Simulation summary

crystal & symmetry & functional & energy above the ground-state hull [meV/atom] & cohesive energy of the solid [eV atom⁻¹] & DOS(EF) [per eV per atom] & γ_band [mJ/(mol K²)] & ρ [g/cm^3] & formation energy with SOC [eV atom⁻¹] \\
\hline
intermetallic NiPtAl₂ & Fm-3m & r²SCAN & 40 & 5.23 & 0.37 & 3.44 & 9.71 & -0.842 \\